First-principles data

Al2BP3 in I-4m2 by PET-OMat-S (machine-learned potential) -> cell volume V (Z = 2) 211.0 Å³
W2S3Se in C2/m by r2SCAN+D3(BJ)-ATM -> cell volume V 453.5 Å³, number of formula units Z 4
ZrRuSb in F-43m by vdW-DF2 -> cell volume V 275.2 Å³, number of atoms in the cell 12
In2Ga2BAs5 in I-4m2 by WC -> cell volume V (Z = 2) 464.9 Å³
InGa2N2Sb in Imm2 by GGA-PBEsol -> cell volume V 202.6 Å³, number of formula units Z 2
Ta9IrSb2 in P-4m2 by r2SCAN+rVV10 -> cell volume V (Z = 2) 425.3 Å³, volume per atom 17.72 Å³
CaCl2 (calcium chloride) in Fm-3m by HSE -> cell volume V (Z = 4) 303.5 Å³
W6MoN7 in Cm by SevenNet-l3i5 (machine-learned potential) -> cell volume V (28 atoms) 291.5 Å³
Sr4Sn2TeSe5 in C2/m by HSE -> cell volume V 746.3 Å³, number of formula units Z 2
GdNiGe in P63/mmc by PET-OMat-S (machine-learned potential) (remark: doubtful: it relaxed to a cell whose proportions differ from the given one's by over 8%) -> cell volume V (6 atoms) 114.8 Å³
InGa4As5 in I-4m2 by GFN1-xTB (tight binding) -> cell volume V 485.0 Å³, number of formula units Z 2
ZrCdAg2 in I-4m2 by r²SCAN -> cell volume V 151.7 Å³, number of atoms in the cell 8
La7Cu3 in P6_3mc by r²SCAN -> cell volume V 605.4 Å³, number of atoms in the cell 20
Sn2PtTe3S2Se in P3m1 by LDA -> cell volume V (Z = 1) 216.2 Å³, volume per atom 24.02 Å³
Cu6SnWS8 in P-4m2 by r²SCAN -> cell volume V (16 atoms) 299.8 Å³
HfZrCN in I4_1md by GGA-PBEsol -> cell volume V 192.8 Å³, number of formula units Z 4
Ti2CCd MAX phase by PET-OMat-S (machine-learned potential) -> cell volume V 121.7 Å³, number of formula units Z 2, volume per atom 15.21 Å³
scheelite-type silver perrhenate by LAK -> cell volume V (24 atoms) 345.5 Å³
beta-gallium(III) selenide by r²SCAN -> cell volume V (Z = 4) 503.7 Å³
SiSbH in P3m1 by r2SCAN+rVV10 -> cell volume V 69.85 Å³, number of formula units Z 1
PbS2 in P42/mnm by GGA-PBEsol -> cell volume V (6 atoms) 156.8 Å³
rock-salt HfC in Fm-3m by GGA-PBEsol -> cell volume V 97.67 Å³, number of atoms in the cell 8
Sc3Ni6Si2 in Im-3m by GGA-PBEsol -> cell volume V 587.8 Å³, number of formula units Z 4
HgAsS2 in C2 by r2SCAN+rVV10 -> cell volume V (Z = 4) 389.8 Å³